{"compound": "CaFe2P2", "space_group": "No. 139", "system": "(101) face, P-terminated, with Fe beneath", "method": "r²SCAN", "Δz of surface P (positive away from the slab center) [angstrom]": 0.01}
{"compound": "MgMnSe2", "space_group": "No. 123", "system": "1 + 1 superlattice", "method": "MVS", "remark": "not the ground state", "magnetization M [Bohr magnetons per atom]": 1.25}
{"compound": "LuNiZn4", "space_group": "F-43m", "system": "on the lattice of LuRuZn4", "method": "r²SCAN", "electronic DOS in a window of about ±0.2 eV centered on the Fermi energy [states/eV per atom]": 0.587}
{"compound": "LaN(100) (Fm-3m) grown on WS2(0001) (P63/mmc)", "method": "r2SCAN+rVV10", "interfacial work of separation [J/m2]": 0.609, "minimum atom–atom distance between film and substrate [angstrom]": 3.27, "interface dipole (ID) [eV]": -1.28}
{"compound": "CoVAsO6", "space_group": "No. 163", "method": "r2SCAN+U", "second-order elastic constant C11 [GPa]": 336, "second-order elastic constant C12 [GPa]": 174, "second-order elastic constant C13 [GPa]": 78.4, "second-order elastic constant C33 [GPa]": 194, "second-order elastic constant C44 [GPa]": 53.9, "second-order elastic constant C15 [GPa]": 1.9}
{"compound": "Sn2Pb3S3Se2", "space_group": "R-3m", "method": "HISS", "remark": "doubtful", "electron effective mass m* [m₀]": 0.13}
{"compound": "Mg2Y2CuAu3", "space_group": "No. 107", "method": "PBEsol", "softest optical mode frequency at q = 0 (negative if unstable) [cm⁻¹]": 41.14}
{"compound": "P6/mmm YCo5(10-10) on I-42m Ag2BaGeS4(110)", "method": "r2SCAN+rVV10", "remark": "this method failed a lab check: work of separation", "interfacial work of separation [J/m2]": 1.94}
{"compound": "CaAgSb", "space_group": "No. 189", "method": "r²SCAN", "mean Bader charge on calcium atoms [e]": 1.40, "mean Bader charge on silver atoms [e]": -0.23, "mean Bader charge on antimony atoms [e]": -1.17}
{"compound": "tetragonal TiIr", "method": "r²SCAN", "second-order elastic constant C11 [GPa]": 416, "second-order elastic constant C12 [GPa]": 142, "second-order elastic constant C13 [GPa]": 182, "second-order elastic constant C33 [GPa]": 369, "second-order elastic constant C44 [GPa]": 82.6, "second-order elastic constant C66 [GPa]": 67.6}
{"compound": "a-Sn0.45Si0.29Ga0.26O1.87", "method": "r2SCAN+rVV10", "remark": "a learned potential made the glass", "harmonic cV at 100 K [kJ/(kg K)]": 0.187, "harmonic cV at 150 K [kJ/(kg K)]": 0.279, "harmonic cV at 200 K [kJ/(kg K)]": 0.353, "harmonic cV at 250 K [kJ/(kg K)]": 0.411, "harmonic cV at 300 K [kJ/(kg K)]": 0.457, "harmonic cV at 400 K [kJ/(kg K)]": 0.519}
{"compound": "SeO3", "space_group": "Cmcm", "system": "at 2 GPa", "method": "HSE06+BSE", "lowest direct exciton binding energy [eV]": 2.449, "photon energy of the first optically allowed exciton resonance [eV]": 2.612}
{"compound": "Y4SnSe2", "space_group": "No. 63", "method": "r2SCAN+rVV10", "D(EF) [per eV per atom]": 0.63}
{"compound": "Y2Ga3Al3(BO3)8", "space_group": "No. 1", "method": "r²SCAN", "number of electrons in occupied 4d states per Y atom": 1.0, "occupied Y 4d band centre relative to the VBM [eV]": -3.12, "number of electrons in occupied 4s states per Ga atom": 0.5, "occupied Ga 4s band centre relative to the VBM [eV]": -6.63, "number of electrons in occupied 4p states per Ga atom": 0.8, "occupied Ga 4p band centre relative to the VBM [eV]": -4.49}
{"compound": "WO(P2O7)", "space_group": "No. 62", "method": "r2SCAN+rVV10", "remark": "has imaginary modes", "phonon ω_min (imaginary modes negative) [cm⁻¹]": -34, "highest phonon frequency ω_max [cm⁻¹]": 1347, "ωLO,max at Γ [cm⁻¹]": 1347}
{"compound": "SrTa2O6(100) (Pnma)/ZnSe(110) (F-43m) heterojunction", "method": "r2SCAN+rVV10 with HSE06 band edges", "valence band lineup (film measured from the substrate) [eV]": -3.71, "conduction band lineup (film measured from the substrate) [eV]": -1.25}